First-principles data

According to r2SCAN, NbNiGe (Pnma, orthorhombic) has a unit-cell volume of 169.6 Å³, a number of formula units Z of 4 and a volume per atom of 14.13 Å³. According to PBEsol, Cu2STe (R3m) has a unit-cell volume (hexagonal axes) of 721.6 Å³ and a number of formula units Z of 9. According to PBE, YNi4Ge2 (P42/mnm, tetragonal) has a unit-cell volume (14 atoms) of 198.7 Å³. At the r2SCAN level, trisodium orthovanadate (Pnma, orthorhombic) shows a unit-cell volume (Z = 4) of 474.2 Å³. At the PBEsol level, LiYTe2 (I41/amd, tetragonal) shows a unit-cell volume (Z = 4) of 443.0 Å³. At the r2SCAN level, Y2Sc2Ga2O (I4/mmm, tetragonal) shows a unit-cell volume of 284.1 Å³ and a number of atoms in the cell of 14. According to r2SCAN, Ba5CaGa2N6 (P1) has a unit-cell volume of 308.7 Å³ and a number of atoms in the cell of 14. At the PBEsol level, ZrTaAlC (P-6m2) shows a unit-cell volume of 122.9 Å³ and a number of atoms in the cell of 8.